Computed values

| compound | space group | functional | result |
|---|---|---|---|
| orthorhombic ScZr3Ni2 | Pmc21, No. 26 | r²SCAN | width of the hyperbolic range of photon energy 0.00 eV; chroma C* 2; lightness L* 75; redness a* 2; yellowness b* -1; least plasma energy over polarisations 1.76 eV |
| YPd2In | Fm-3m | r²SCAN | width of the hyperbolic range of photon energy 0.00 eV; chroma C* 37; lightness L* 75; redness a* 9; yellowness b* 36; least plasma energy over polarisations 5.91 eV |
| cubic MgZrPt2 | Fm-3m, No. 225 | r²SCAN | width of the hyperbolic range of photon energy 0.00 eV; chroma C* 11; lightness L* 69; redness a* 10; yellowness b* 3; least plasma energy over polarisations 6.60 eV |
| tetragonal YSbSe | P4/nmm, No. 129 | r²SCAN | width of the hyperbolic range of photon energy 0.86 eV; chroma C* 3; lightness L* 66; redness a* 3; yellowness b* 0.00; least plasma energy over polarisations 0.42 eV |
| Ta2WSi6 | C222 | r²SCAN | width of the hyperbolic range of photon energy 0.00 eV; chroma C* 2; lightness L* 77; redness a* -1; yellowness b* -1; share of sunlight that a flat surface absorbs 51 % |
| tetragonal Li2CdGe3 | I-42d, No. 122 | r²SCAN | width of the hyperbolic range of photon energy 0.00 eV; chroma C* 4; lightness L* 73; redness a* 2; yellowness b* -4; share of sunlight that a flat surface absorbs 52 % |
| monoclinic NbTe3 | P21/m, No. 11 | r2SCAN+rVV10 | width of the hyperbolic range of photon energy 0.26 eV; chroma C* 6; lightness L* 70; redness a* 2; yellowness b* -6; least plasma energy over polarisations 1.06 eV |
| tetragonal YOs2Si2 | I4/mmm, No. 139 | r2SCAN+rVV10 | width of the hyperbolic range of photon energy 0.00 eV; chroma C* 2; lightness L* 67; redness a* 2; yellowness b* 1; least plasma energy over polarisations 4.43 eV |